First-principles data

| crystal | symmetry | system | theory | remark | result |
|---|---|---|---|---|---|
| KAg7Rh8S16 | Cm | - | DFT (r2SCAN) | - | net magnetic moment 0.0 μB per atom |
| Ca4Au3Ge | I4/mmm | - | DFT (r2SCAN) | - | resistivity times mean free path along worst axis 44.0 ×10⁻¹⁶ Ω m² |
| Sn7ZnO8 | Amm2 | neutral Sn vacancy (site 1 of 5), 32-atom cell, from the pure elements | HSE06+D3(BJ) | doubtful: it includes the strain energy of another functional's geometry | formation energy 2.6 eV |
| Na2C3O2 | C2/c, no. 15 | - | DFT (r2SCAN) | without LO-TO splitting | highest zone-center phonon frequency 2067 cm⁻¹ |
| La2Ni2Zn | P4/mbm | - | DFT (r2SCAN) | - | unscreened plasma energy of free electrons 3.69 eV; least unscreened plasma energy over polarisations 3.53 eV; lowest plasmon 12.11 eV; plasmonic quality −ε1/ε2 at 633 nm 0.27; sunlight absorbed by an opaque piece 36 %; daylight through a 10 nm film 22 % |
| fergusonite YNbO4 | C2/c | holes | HSE06 + SOC | - | highest power factor over relaxation time (300 K) 9.5 ×10¹⁰ W/(m K² s); highest power factor over relaxation time (600 K) 24 ×10¹⁰ W/(m K² s); highest power factor over relaxation time (900 K) 32 ×10¹⁰ W/(m K² s) |
| Al2MnBa2O6 | R-3m, no. 166 | - | SevenNet-l3i5 (machine-learned potential) | - | lowest optical phonon at the zone centre (negative if imaginary) -102.3 cm⁻¹ |
| Nb (110)–CaTiO3 (001) interface | - | - | r2SCAN+rVV10 | this method failed a lab check: a work of adhesion's change between two substrates | work of separation 2.07 J/m²; work of adhesion (at most twice the metal's surface energy) 2.07 J/m²; contact angle 99 degrees |
| La3PtSi3 | Imm2 | - | DFT (r2SCAN) | - | resistivity times mean free path along worst axis 139 ×10⁻¹⁶ Ω m²; spin polarisation of current 15 % |
| LaPt3B | P4mm | - | DFT (r2SCAN) | - | field gradient Vzz (La) -3.39 ×10²¹ V/m²; field gradient's asymmetry (La) 0.00; quadrupole coupling size (La) 16.9 MHz; highest NQR line (La) 3.61 MHz; field gradient Vzz (B) -0.62 ×10²¹ V/m²; field gradient's asymmetry (B) 0.00 |
| Mn4Fe2GeSi | P-4m2 | - | DFT (r2SCAN) | - | magnetisation 0.32 T; spin polarisation at Fermi level 19 % |
| AlBa3O5 | I4/mcm, no. 140 | - | DFT (r2SCAN) | - | net magnetic moment 0.1 μB per atom |
| BiHf8 | I4/mmm, no. 139 | - | DFT (r2SCAN) | - | mean interband ε2 from 800 to 2500 nm 42 |
| ZnBa2Sb2 | Ibam, no. 72 | - | HSE06 + SOC | - | undoped conductivity over relaxation time (c, 300 K) 1.9e-05 ×10¹⁸ per Ω m s; undoped conductivity over relaxation time (c, 600 K) 0.018 ×10¹⁸ per Ω m s; undoped conductivity over relaxation time (c, 900 K) 0.24 ×10¹⁸ per Ω m s |
| Y3TaPd12 | P4/mmm | - | DFT (r2SCAN) | - | states at the Fermi level per eV per atom of its element (Y 4d) 0.22; states at the Fermi level per eV per atom of its element (Ta 5d) 0.39; states at the Fermi level per eV per atom of its element (Pd 4d) 0.053 |
| monolayer GaSe stacked on monolayer BiOI | - | - | r2SCAN+rVV10 with HSE06 band edges | this method failed a lab check: barrier for holes | hole barrier from the lower sheet into the upper -0.472 eV |
| CaZnGe | P-6m2 | (0001) surface, ending in Ca over ZnGe | DFT (r2SCAN) | - | work function 3.2 eV |
| Mg3Zn3In8 | Immm | - | DFT (r2SCAN) | - | interband ε2 (0.5 eV) 155; interband ε2 (0.75 eV) 105; interband ε2 (1 eV) 68; interband ε2 (1.25 eV) 42; interband ε2 (1.5 eV) 29; interband ε2 (2 eV) 20 |
| Hg3CdTe4 | P-43m | - | DFT (r2SCAN) | without scattering by electrons | lattice thermal conductivity along a at 300 K by the Boltzmann equation in r2SCAN 0.76 W/(m K); lattice thermal conductivity along b at 300 K by the Boltzmann equation in r2SCAN 0.76 W/(m K); lattice thermal conductivity along c at 300 K by the Boltzmann equation in r2SCAN 0.76 W/(m K); mean lattice thermal conductivity with one isotope of each element at 300 K by the Boltzmann equation in r2SCAN 0.76 W/(m K); lattice thermal conductivity in its best direction at 300 K by the Boltzmann equation in r2SCAN 0.76 W/(m K) |
| AlTlP2O7 | P21/c, no. 14 | - | DFT (r2SCAN) | - | volume 13 Å³ per atom |
| Pd3Na2O4 | Immm, no. 71 | calculated at 300 K | DFT (r2SCAN) | - | cubic forces at classical thermal displacements percent of harmonic 16; four phonon percent of heat carrying phonons scattering 8; tunnelling percent of conductivity 1 |
| ZrTiMn3Si | P63mc | (10-10) surface | DFT (r2SCAN) | - | surface energy 2.0 J/m² |
| Mg15SrTe8S8 (011) | C2, no. 5 | - | DFT (r2SCAN) | - | surface energy 0.5 J/m² |
| Sc3S2 | R-3c | (0001) surface, 11.7 Å film | hybrid DFT (HSE06) | - | density of states within about 0.2 eV of the Fermi level 0.722 states/eV per atom |
| Fe4Zr4Si7 | I4/mmm, no. 139 | - | DFT (r2SCAN) | - | formation energy -0.7 eV per atom |
| Sn4NbTi | I4/mcm, no. 140 | - | DFT (r2SCAN) | - | field gradient Vzz (Ti) -7.52 ×10²¹ V/m²; field gradient's asymmetry (Ti) 0.00; quadrupole coupling size (Ti) 44.9 MHz; highest NQR line (Ti) 9.62 MHz; field gradient Vzz (Nb) -5.00 ×10²¹ V/m²; field gradient's asymmetry (Nb) 0.00 |
| Nb2V3Ni | R-3m | - | DFT (r2SCAN) | - | nearest neighbours (V–V) 2.45 Å; nearest neighbours (V–Ni) 2.52 Å; nearest neighbours (Nb–Ni) 2.87 Å |
| Sn6Cu3Ag2Pd | P3m1, no. 156 | uniaxial strain ε = +2% along [0001] | DFT (r2SCAN) | - | volume 21 Å³ per atom |
| NaAgTiCl6 | P312 | - | hybrid DFT (HSE06) | - | theoretical band gap 2.3 eV |
| PbAl3(BO3)4 | R32 | - | DFT (r2SCAN) | - | field gradient Vzz (Pb) -8.02 ×10²¹ V/m²; field gradient's asymmetry (Pb) 0.00; field gradient Vzz (Al) 0.37 ×10²¹ V/m²; field gradient's asymmetry (Al) 0.18; quadrupole coupling size (Al) 1.31 MHz; highest NQR line (Al) 0.390 MHz |
| Pt4Ru2Ni3 | C2/m, no. 12 | - | DFT (r2SCAN) | - | plasma frequency 3.58 eV; rms Fermi velocity 2.47 ×10⁵ m/s; resistivity times mean free path 11.1 ×10⁻¹⁶ Ω m²; lowest plasma frequency 2.92 eV; highest plasma frequency 4.01 eV; resistivity times mean free path along best axis 9.39 ×10⁻¹⁶ Ω m² |
| U2CrRb2S6 | C2/m, no. 12 | - | r2SCAN+rVV10 | - | site moments (Cr) 3.34 μB; site moments (U) 2.00 μB |